Simulation summary

Cs2AgFe2O3 [P63/m] was studied in DFT (r2SCAN), where its unit-cell volume equals 359.4 Å³ and its number of atoms in the cell equals 16.

Within DFT (PBEsol), SiNiGe [P6_3/mmc, no. 194] is found to have a unit-cell volume (6 atoms) of 82.28 Å³.

Within r2SCAN+U, ZnMnP2O7 [P-1, no. 2] is found to have a unit-cell volume of 243.5 Å³ and a number of formula units Z of 2.

Within SevenNet-l3i5 (machine-learned potential), Al3PSb2 [P3m1, no. 156] is found to have a unit-cell volume of 320.8 Å³ and a number of atoms in the cell of 12.

TaMoN2 [P3m1, no. 156] was studied in DFT (PBEsol), where its unit-cell volume (Z = 1) equals 49.22 Å³.

Within BEEF-vdW, BaCa3P4As4 [Cm] is found to have a unit-cell volume of 581.3 Å³ and a number of formula units Z of 2.

Within r2SCAN+rVV10, YbMg2Sb2 [P-3m1, no. 164] is found to have a unit-cell volume (5 atoms) of 137.4 Å³.

CaNb2O6 [P-3, no. 147] was studied in r2SCAN+U, where its unit-cell volume equals 119.7 Å³ and its number of atoms in the cell equals 9.

Within DFT (r2SCAN), MgIrBi [F-43m, no. 216] is found to have a unit-cell volume (Z = 4) of 261.6 Å³.

Within DFT (PBE), Ba2ZrPbO6 [P4/mmm] is found to have a unit-cell volume of 157.2 Å³ and a number of formula units Z of 1.

H4B2O4 [P21/c] was studied in MACE-MPA-0 (a learned potential that was trained on PBE), at its own relaxed structure and not DFT's, where its unit-cell volume (40 atoms) equals 452.8 Å³.

Within PET-MAD-S 1.6 (machine-learned potential), Mg6BiSbN [F-43m, no. 216] is found to have a unit-cell volume (Z = 4) of 715.7 Å³.